DFT results

Within MACE-MPA-0 (machine-learned potential), Ca2 Cu1 N1 Sn1 (space group P4/mmm) is found to have a unit cell volume (5 atoms) of 102.7 Å³.

Within DFT (LDA), Cr1 Ga2 Mn1 (space group Fm3̄m) is found to have a cell volume V of 198.9 Å³, a number of formula units Z of 4 and a volume per atom of 12.43 Å³.

Ge2 S1 Te1 (space group Cm) was studied in DFT-PBEsol, where its volume of the unit cell (8 atoms) equals 182.2 Å³.

Within DFT-r2SCAN, C2 Cr3 Mo1 N2 (space group Fmm2) is found to have a cell volume of 278.1 Å³, a number of formula units Z of 4 and a volume per atom of 8.690 Å³.

Within DFT-r2SCAN, O6 Sr2 Ta1 Zr1 (space group Fm3̄m) is found to have a conventional cell volume (40 atoms) of 547.1 Å³ and a volume per atom of 13.68 Å³.

Within DFT-r2SCAN, Ba2CaPt3O6 (space group Fmmm) is found to have a cell volume V of 1542 Å³ and a number of formula units Z of 8.

Within DFT-PBEsol, Mg1 O6 Zn5 (space group R3) is found to have a unit cell volume (hexagonal axes, Z = 3) of 426.8 Å³.

Within PET-OMat-S (machine-learned potential), half-Heusler titanium cobalt antimonide is found to have a volume of the conventional unit cell (Z = 4) of 204.5 Å³ and a volume per atom of 17.04 Å³.